Calculated properties

monoclinic Zn₂Cu₂Sr (C2/c); r2SCAN; shortest Cu–Zn distance: 2.41 Å; shortest Sr–Cu distance: 3.11 Å
hexagonal TaTiGeC (P-6m2); r2SCAN; shortest Ti–C distance: 2.13 Å; shortest Ta–C distance: 2.19 Å; shortest Ti–Ge distance: 2.72 Å; shortest Ta–Ge distance: 2.74 Å
NaTl-type CdLi; r2SCAN; shortest Li–Cd distance: 2.89 Å; d_NN(Li–Li): 2.89 Å
Cs3Sc2PaSe6 (C2/m); r²SCAN+rVV10; shortest Sc–Se distance: 2.77 Å; shortest Pa–Se distance: 2.88 Å; shortest Cs–Se distance: 3.49 Å
tetragonal PbFr₂Br₂Cl₂ (I4/mmm); r²SCAN+rVV10; shortest Pb–Cl distance: 2.81 Å; shortest Pb–Br distance: 3.00 Å; shortest Fr–Br distance: 3.62 Å
Nb9WO25 (C2); r²SCAN+U; shortest W–O distance: 1.78 Å; shortest Nb–O distance: 1.81 Å
tetragonal AlZn₂SrGe (I4mm); r2SCAN; shortest Al–Ge distance: 2.55 Å; shortest Zn–Al distance: 2.59 Å; shortest Sr–Ge distance: 3.28 Å
tetragonal Ir₂NbTiSr (I-4m2); r2SCAN; shortest Nb–Ir distance: 2.58 Å; shortest Ti–Ir distance: 2.58 Å; shortest Sr–Ir distance: 3.39 Å
hexagonal BeRuTa (P-62m); r2SCAN; shortest Ru–Be distance: 2.29 Å; shortest Ta–Be distance: 2.53 Å
hexagonal Al₂Ni₄ZrSc (P-6m2); r2SCAN; shortest Ni–Al distance: 2.43 Å; shortest Zr–Ni distance: 2.67 Å; shortest Sc–Ni distance: 2.70 Å
orthorhombic Ga₅NiSc₆ (Cmmm); r2SCAN; shortest Sc–Ni distance: 2.81 Å; shortest Sc–Ga distance: 2.82 Å
HfCoNi2 (P4/mmm); r2SCAN; shortest Hf–Co distance: 2.58 Å; d_NN(Ni–Ni): 2.58 Å
monoclinic NiH₂I₂ (C2/m); r²SCAN+U+rVV10; d_NN(H–H): 0.74 Å; shortest Ni–I distance: 2.75 Å
Sr2NiAgP2 (P-6m2); r2SCAN; shortest Ag–P distance: 2.40 Å; shortest Ni–P distance: 2.40 Å; shortest Sr–Ni distance: 3.17 Å
hexagonal Pt₇Ca₁₀Si₃ (P6₃/mcm); r2SCAN; shortest Pt–Si distance: 2.37 Å; shortest Ca–Pt distance: 2.92 Å; shortest Ca–Si distance: 3.11 Å
tetragonal GaPtZr₄ (I422); r2SCAN; shortest Pt–Ga distance: 2.71 Å; shortest Zr–Pt distance: 2.87 Å